Au₅Zn₃ (space group P4/mmm)
functional: PET-MAD-S 1.6 (machine-learned potential)
unit cell volume (8 atoms): 129.9 Å³

Fe₈In (space group C2/m)
functional: r2SCAN
unit cell volume: 230.4 Å³
number of atoms in the cell: 18

La₄Zn₂O (space group I4/mmm)
functional: MACE-MPA-0 (machine-learned potential)
unit cell volume: 375.7 Å³
number of formula units Z: 2

TaV₅Si₂ (space group P4̄m2)
functional: r2SCAN
unit cell volume (8 atoms): 107.9 Å³

CaTl2Bi2 (space group Cmcm)
functional: HSE06
unit cell volume (20 atoms): 626.7 Å³
volume per atom: 31.33 Å³

Sr3Ni3Ga4 (space group R3m)
functional: r2SCAN
unit cell volume (hexagonal axes): 639.0 Å³
number of formula units Z: 3
volume per atom: 21.30 Å³

RbZn₂N₂O₂F₇ (space group C2/m)
functional: HSE06+D3
unit cell volume (28 atoms): 357.0 Å³

lanthanum disilicate (space group Fd3̄m)
functional: PBEsol
unit cell volume: 990.9 Å³
number of atoms in the cell: 88